Computed values

tetragonal TiHfO<sub>4</sub> (space group I-4m2) | LDA | unit cell volume (12 atoms): 148.0 Å³
CrAlF6 (space group Fm-3m) | GGA-PBEsol | unit cell volume (Z = 4): 409.4 Å³
tetragonal W<sub>4</sub>MoTa<sub>3</sub> (space group P4/mmm) | GGA-PBEsol | unit cell volume: 130.0 Å³ | number of formula units Z: 1 | volume per atom: 16.25 Å³
orthorhombic TiPbO<sub>3</sub> (space group Amm2) | GGA-PBEsol | unit cell volume (Z = 2): 123.0 Å³
Ba2SrSn3O9 (space group P4/mmm) | GGA-PBEsol | unit cell volume: 206.9 Å³ | number of atoms in the cell: 15 | volume per atom: 13.79 Å³
tetragonal Ge<sub>2</sub>C (space group I-4m2) | r²SCAN | unit cell volume (12 atoms): 180.7 Å³ | volume per atom: 15.06 Å³
SnGeAs2 (space group I-42d) | AM05 | unit cell volume: 387.1 Å³ | number of atoms in the cell: 16
chalcopyrite AlAgSe<sub>2</sub> | BEEF-vdW | unit cell volume (Z = 4): 413.9 Å³
V2AgCu (space group P4mm) | GGA-PBEsol | unit cell volume: 54.62 Å³ | number of formula units Z: 1
cubic Mn<sub>3</sub>Si (space group Pm-3m) | PET-OMat-S (machine-learned potential) | unit cell volume (4 atoms): 46.65 Å³
tetragonal TaC (space group I4/mmm) | PET-OMat-S (machine-learned potential) | unit cell volume: 44.89 Å³ | number of formula units Z: 2
tetragonal TlCuI<sub>4</sub> (space group I-4) | N12 (remark: doubtful: it relaxed to a cell whose proportions differ from the given one's by over 8%) | unit cell volume (Z = 2): 615.0 Å³
monoclinic AlGa<sub>3</sub>N<sub>3</sub>P (space group Cm) | PET-MAD-S 1.6 (machine-learned potential) | unit cell volume: 209.1 Å³ | number of atoms in the cell: 16
HfCr4Al3 (space group P4/mmm) | rVV10 | unit cell volume (Z = 1): 118.9 Å³ | volume per atom: 14.87 Å³
orthorhombic VScO<sub>3</sub> (space group Pnma) | r2SCAN+rVV10 | unit cell volume: 203.2 Å³ | number of formula units Z: 4 | volume per atom: 10.16 Å³
rhombohedral BiSn<sub>7</sub>Pd<sub>4</sub> (space group R3m) | r²SCAN | unit cell volume (hexagonal axes, Z = 3): 834.5 Å³ | volume per atom: 23.18 Å³
rhombohedral B<sub>2</sub>PSb (space group R3m) | GGA-PBEsol | unit cell volume (hexagonal axes): 351.0 Å³ | number of atoms in the cell: 24
monoclinic MoHf<sub>2</sub> (space group C2/m) | SevenNet-l3i5 (machine-learned potential) (remark: doubtful: it relaxed to a cell whose proportions differ from the given one's by over 8%) | unit cell volume (12 atoms): 239.9 Å³
rhombohedral NiCu<sub>2</sub>Ag<sub>3</sub>Sb<sub>2</sub> (space group R3m) | GGA-PBEsol | unit cell volume (hexagonal axes, 24 atoms): 392.0 Å³
tetragonal Pd<sub>8</sub>KSe<sub>4</sub>Br<sub>8</sub> (space group P-4m2) | r²SCAN | unit cell volume: 577.3 Å³ | number of formula units Z: 1
GaSb | r²SCAN | unit cell volume: 230.8 Å³ | number of formula units Z: 4
Ga2Al2As3Bi (space group Fmm2) | GGA-PBEsol | unit cell volume: 791.9 Å³ | number of atoms in the cell: 32 | volume per atom: 24.75 Å³
tetragonal Cs<sub>5</sub>ClBr<sub>4</sub> (space group I4/m) | PET-OMAD-S (machine-learned potential) | unit cell volume (20 atoms): 906.4 Å³ | volume per atom: 45.32 Å³
tetragonal CuBaSF (space group P4/nmm) | revTPSS | unit cell volume: 149.4 Å³ | number of atoms in the cell: 8 | volume per atom: 18.68 Å³